| compound | symmetry | method | result |
|---|---|---|---|
| Mn2Fe2Co2GaAl | P-4m2 | DFT-r2SCAN | mean Bader effective charge QB of Mn 0.44 e; mean Bader effective charge QB of Fe -0.64 e; mean Bader effective charge QB of Co -0.68 e; mean Bader effective charge QB of Ga 0.02 e; mean Bader effective charge QB of Al 1.74 e |
| SrAl2H8 | C2/m | DFT-r2SCAN | mean Bader effective charge QB of Sr 1.60 e; mean Bader effective charge QB of Al 2.30 e; mean Bader effective charge QB of H -0.78 e |
| In2Se3 | C2/m | r2SCAN+rVV10 | mean Bader effective charge QB of In 1.13 e; mean Bader effective charge QB of Se -0.75 e |
| La2CuGe6 | Amm2 | DFT-r2SCAN | mean Bader effective charge QB of La 1.45 e; mean Bader effective charge QB of Cu -0.28 e; mean Bader effective charge QB of Ge -0.44 e |
| BaY3Ru | Pmma | DFT-r2SCAN | mean Bader effective charge QB of Ba 0.63 e; mean Bader effective charge QB of Y 0.69 e; mean Bader effective charge QB of Ru -2.68 e |
| Rb2GeW3O12 | C2 | DFT-r2SCAN | mean Bader effective charge QB of Rb 0.92 e; mean Bader effective charge QB of Ge 2.63 e; mean Bader effective charge QB of W 3.14 e; mean Bader effective charge QB of O -1.16 e |
| CuGaCrO4 | C222_1 | r2SCAN+U | mean Bader effective charge QB of Cu 1.24 e; mean Bader effective charge QB of Ga 1.94 e; mean Bader effective charge QB of Cr 1.88 e; mean Bader effective charge QB of O -1.27 e |
| Hf2Zr3Rh | Cmmm | DFT-r2SCAN | mean Bader effective charge QB of Hf 0.19 e; mean Bader effective charge QB of Zr 0.57 e; mean Bader effective charge QB of Rh -2.10 e |
| Cs2NbBr6 | Fm-3m | r2SCAN+rVV10 | mean Bader effective charge QB of Cs 0.86 e; mean Bader effective charge QB of Nb 1.97 e; mean Bader effective charge QB of Br -0.61 e |
| Pd2CuAu2 | C2/m | DFT-r2SCAN | mean Bader effective charge QB of Pd -0.02 e; mean Bader effective charge QB of Cu 0.35 e; mean Bader effective charge QB of Au -0.15 e |
| CsGa7 | R-3m | DFT-r2SCAN | mean Bader effective charge QB of Cs 0.70 e; mean Bader effective charge QB of Ga -0.10 e |
| La4GeSeS2 | P2/m | r2SCAN+rVV10 | mean Bader effective charge QB of La 1.59 e; mean Bader effective charge QB of Ge -1.88 e; mean Bader effective charge QB of Se -1.45 e; mean Bader effective charge QB of S -1.51 e |
| Ra(HF2)2 | Fddd | DFT-r2SCAN | mean Bader effective charge QB of Ra 1.80 e; mean Bader effective charge QB of H 0.74 e; mean Bader effective charge QB of F -0.82 e |
| Eu3InO | Pm-3m | r2SCAN+rVV10 | mean Bader effective charge QB of Eu 1.15 e; mean Bader effective charge QB of In -1.96 e; mean Bader effective charge QB of O -1.47 e |
| Ba2Pd3Ag | R-3m | DFT-r2SCAN | mean Bader effective charge QB of Ba 1.14 e; mean Bader effective charge QB of Pd -0.65 e; mean Bader effective charge QB of Ag -0.33 e |
| Y3Au7Ge4 | C2/m | DFT-r2SCAN | mean Bader effective charge QB of Y 1.81 e; mean Bader effective charge QB of Au -0.72 e; mean Bader effective charge QB of Ge -0.09 e |
| K2NiF4-type La2NiO4 | - | r2SCAN+U | mean Bader effective charge QB of La 2.10 e; mean Bader effective charge QB of Ni 1.26 e; mean Bader effective charge QB of O -1.37 e |
| Sr3H5Cl | Cmcm | DFT-r2SCAN | mean Bader effective charge QB of Sr 1.51 e; mean Bader effective charge QB of H -0.74 e; mean Bader effective charge QB of Cl -0.86 e |
| CaScAl4 | F-43m | DFT-r2SCAN | mean Bader effective charge QB of Ca 1.24 e; mean Bader effective charge QB of Sc 1.37 e; mean Bader effective charge QB of Al -0.65 e |
| KP4N7 | Pnma | DFT-r2SCAN | mean Bader effective charge QB of K 0.87 e; mean Bader effective charge QB of P 3.65 e; mean Bader effective charge QB of N -2.21 e |
| K2TeBr2Cl4 | I4/m | r2SCAN+rVV10 | mean Bader effective charge QB of K 0.88 e; mean Bader effective charge QB of Te 1.70 e; mean Bader effective charge QB of Br -0.52 e; mean Bader effective charge QB of Cl -0.60 e |
| WNi2Rh | Pnma | DFT-r2SCAN | mean Bader effective charge QB of W 0.97 e; mean Bader effective charge QB of Ni -0.19 e; mean Bader effective charge QB of Rh -0.59 e |
| Rb2Cu2ZrSe4 | C2/m | r2SCAN+rVV10 | mean Bader effective charge QB of Rb 0.78 e; mean Bader effective charge QB of Cu 0.36 e; mean Bader effective charge QB of Zr 2.03 e; mean Bader effective charge QB of Se -1.08 e |
| Na2Ag3OsO6 | C2/m | DFT-r2SCAN | mean Bader effective charge QB of Na 0.88 e; mean Bader effective charge QB of Ag 0.55 e; mean Bader effective charge QB of Os 2.77 e; mean Bader effective charge QB of O -1.03 e |